DFT results

Within r2SCAN meta-GGA, CsThHf4Zr4N10 (space group P-3m1, #164) is found to have a mean atomic volume of 13 Å³ per atom.
amorphous Zr51Hf35Zn14 oxide was studied in r2SCAN+rVV10 (remark: a learned potential made the glass), where its ρ equals 6.838 g/cm³, its modulus of elasticity equals 134.742 GPa, its mean number of nearest neighbours around a cation equals 6.118, its mean bond length equals 2.104 Å and its formation energy E_f equals -3.468 eV/atom.
Within r2SCAN meta-GGA, Ba4YNb3O12 (space group Im-3m) is found to have a Nb atomic magnetic moment μ(Nb) of 0.26 μ_B.
Within r2SCAN+rVV10, KAuSe2 (space group P4/mbm, #127) is found to have a bandgap pressure coefficient αP of -62.5 meV/GPa, a calculated dE_g/d ln V of 1.62 eV, a calculated dE_g^dir/d ln V of 0.83 eV and an incompressibility K of 26.0 GPa.
Hg2SeBrCl (space group C2/m) was studied in r2SCAN meta-GGA, where its r2SCAN Eg w/o SOC equals 1.70 eV.
spinel CaY2S4 (absolute temperature 600 K) was studied in r2SCAN+rVV10, where its 3rd-order/2nd-order force ratio in percent for thermal displacements with classical statistics equals 27, its 100 × τ_4ph⁻¹/τ_total⁻¹ for heat-carrying modes equals 13 and its percentage of lattice thermal conductivity from wave-like tunnelling equals 12.
ZnInAlO4 (space group Cmcm, #63) (absolute temperature 600 K) was studied in r2SCAN meta-GGA, where its 3rd-order/2nd-order force ratio in percent for thermal displacements with classical statistics equals 23, its 100 × τ_4ph⁻¹/τ_total⁻¹ for heat-carrying modes equals 13 and its percentage of lattice thermal conductivity from wave-like tunnelling equals 7.
Within r2SCAN+rVV10 with HSE06 band edges, P-3m1 ZrS2(0001) on P4/nmm NaMgAs(001) is found to have a ΔEv (ZrS2 relative to NaMgAs) of -1.13 eV and a ΔEc (ZrS2 relative to NaMgAs) of -1.22 eV.
P-4m2 InGaAs2(100) [zincblende (110)] on I-42d CdSnAs2(110) was studied in HSE06 hybrid DFT (remark: not checked against measurements), where its ΔEv (InGaAs2 relative to CdSnAs2) equals -0.03 eV and its ΔEc (InGaAs2 relative to CdSnAs2) equals 0.37 eV.
Within r2SCAN meta-GGA, Pt3Au deposited on a-ZrO2 (remark: a learned potential made the glass; this method failed a lab check: effective work function on HfO₂) is found to have a metal gate effective work function of 5.01 eV.
C14H8S4 (space group P-1) was studied in r2SCAN+rVV10, where its energy separation between the two highest valence bands equals 0.03 eV.
Within r2SCAN meta-GGA, Mg2SnGeP4 (space group I-4, #82) is found to have a mass density of 3.21 g/cm³, a formation energy ΔEcp relative to the most competing phases of 7 meV atom⁻¹ and a cohesive energy of 3.42 eV/atom.